When Ge3AsP2 [C2/m] is calculated with r2SCAN+rVV10, the conduction-band effective mass at 17° from the normal to the (001) plane is 0.30 m0, the electron effective mass along the b axis is 0.39 m0 and the electron effective mass at 17° from the a axis is 0.94 m0.
When CsLiPaTe4 [P21/m] is calculated with r2SCAN+rVV10, the principal component of the electric field gradient at the cesium site is 3.25 ×10²¹ V/m², the EFG asymmetry (Cs) is 0.29, the abs(CQ) for Cs is 0.270 MHz, the highest-frequency Cs NQR line is 0.057 MHz, the principal component of the electric field gradient at the lithium site is -0.09 ×10²¹ V/m² and the EFG asymmetry (Li) is 0.91.
When hexagonal MoS2(0001) on a hexagonal CdSe(10-10) substrate is calculated with r2SCAN+rVV10, the work of separation is 0.262 J m⁻², the shortest nearest-neighbor distance across the interface is 3.32 Å and the potential step due to the interface dipole is -0.134 eV.
When MgSi2O5 [P-1] is calculated with r2SCAN meta-GGA, the ε_inf is 2.29, the wavenumber of the lowest optical phonon at the Γ point is 61 cm⁻¹ and the highest Γ-point phonon frequency including LO–TO splitting is 1262 cm⁻¹.
We ran HSE06+D3 on rhombohedral Se [R-3] and found that its lowest q = 0 optical phonon frequency ν_opt (minus sign if imaginary) is 60.12 cm⁻¹.
When Ti2Mo2Rh [I4/mmm] is calculated with r2SCAN meta-GGA, the Im ε_inter at ħω = 0.5 eV is 77, the Im ε_inter at ħω = 0.75 eV is 52, the Im ε_inter at ħω = 1 eV is 52, the Im ε_inter at ħω = 1.25 eV is 43, the Im ε_inter at ħω = 1.5 eV is 41 and the Im ε_inter at ħω = 2 eV is 35.
We ran r2SCAN meta-GGA on AgTa(AsO4)2 [P-3m1] and found that its principal component of the electric field gradient at the arsenic site is -14.3 ×10²¹ V/m², its EFG asymmetry (As) is 0.00, its abs(CQ) for As is 108 MHz and its highest-frequency As NQR line is 53.8 MHz.
When a Rb-site vacancy in rubidium yttrium scandium telluride Rb2YScTe4 [P2/m] (Wyckoff position 1a at (0, 0, 0), chemical potentials most favourable to the defect) is calculated with r2SCAN+rVV10 with HSE06 band edges (remark: further charges may be stable), the defect formation energy E^f for a mid-gap Fermi level is -0.07 eV.
We ran PET-OMat-S (machine-learned potential) on the zirconium silicide Zr2Si [I4/mcm] ((001)-plane biaxial strain: +0.8%) and found that its total energy per atom referenced to zero strain is 1.754 meV per atom and its direction-averaged in-plane stress σip (positive for tension) is 1.832 GPa.
When Ba2(ClO2)4·7H2O [C2/c] is calculated with r2SCAN+rVV10, the barium 5p occupation number per atom is 6.0, the centroid of the occupied Ba 5p PDOS (E_VBM = 0) is -11.30 eV, the hydrogen 1s occupation number per atom is 0.4, the centroid of the occupied H 1s PDOS (E_VBM = 0) is -8.26 eV, the chlorine 3p occupation number per atom is 3.6 and the centroid of the occupied Cl 3p PDOS (E_VBM = 0) is -6.00 eV.
When LaHfSbO6 [P312] (-1% biaxial strain in the (11-20) plane) is calculated with r2SCAN meta-GGA, the unit-cell edge length a is 5.355 Å, the c-axis length is 5.096 Å, the crystallographic density Dx is 6.956 g/cc, the average nearest-neighbour interatomic distance is 2.050 Å, the minimum first-shell coordination distance d_min of Sb is 1.987 Å and the longest center-to-vertex distance in the Sb coordination polyhedron is 1.995 Å.
When the calcium cadmium neptunium oxide Ca2CdNpO6 [R3] is calculated with r2SCAN meta-GGA, the electron effective mass for density of states calculations is 3.6 m0, the effective density of states for electrons at room temperature is 1.7e+20 cm⁻³, the energy offset of the next same-spin conduction band is 0.08 eV, the valence band DOS mass is 38 m0, the NV (300 K) is 5.8e+21 cm⁻³ and the splitting between the top valence band and the next same-spin band is 0.51 eV.
When CuMn2Sn2 intermetallic [Pmma] is calculated with AM05, the N(E) within ~0.4 eV of EF is 0.681 states/eV per atom, the spin polarization around the Fermi energy is -20.95 % and the largest on-site spin moment is 2.897 μB.
When MnFeCrO4 [P4122] is calculated with r2SCAN+U, the NV (300 K) is 4e+20 cm⁻³, the splitting between the top valence band and the next same-spin band is 0.00 eV and the E_VBM − E_VBM(opposite spin) is 0.91 eV.
When ScTi2B6 [P6/mmm] is calculated with HSE06 hybrid DFT (remark: without LO-TO splitting), the highest-frequency Γ mode without LO–TO splitting is 915 cm⁻¹.
We ran r2SCAN+rVV10 on the sodium thallium cadmium chloride NaTlCd2Cl6 [C2/c] and found that its average Bader volume per Na atom is 9.5 Å^3, its average Bader volume per Tl atom is 29.2 Å^3, its average Bader volume per Cd atom is 18.3 Å^3 and its average Bader volume per Cl atom is 32.4 Å^3.